Computed values

cubic lead tin selenide Pb31SnSe32 (Pm-3m) was studied in r²SCAN+rVV10, where its unit-cell volume (Z = 1) equals 1848 Å³ and its volume per atom equals 28.88 Å³.
Nb4Si4BiSb3 (I4mm) was studied in r2SCAN, where its cell volume V (Z = 2) equals 445.9 Å³ and its volume per atom equals 18.58 Å³.
δ-YH2 (Fm-3m) was studied in optB88-vdW, where its unit-cell volume equals 138.1 Å³ and its number of formula units Z equals 4.
trigonal lithium yttrium arsenide Li3YAs2 (P-3m1) was studied in r2SCAN, where its unit cell volume (Z = 1) equals 104.2 Å³ and its volume per atom equals 17.36 Å³.
trigonal AsBaBiO6 (P312) was studied in PBEsol, where its unit cell volume (9 atoms) equals 139.0 Å³.
Within PET-OMat-S (machine-learned potential), hexagonal tantalum niobium phosphide TaNbP2 (P-6) is found to have a cell volume of 217.8 Å³ and a number of atoms in the cell of 12.
Cu3TaTe4 (P-43m) was studied in r²SCAN+rVV10, where its volume of the unit cell (Z = 1) equals 205.5 Å³.
NiHfSe4 (P2/m) was studied in r²SCAN+rVV10, where its unit cell volume equals 131.0 Å³ and its number of atoms in the cell equals 6.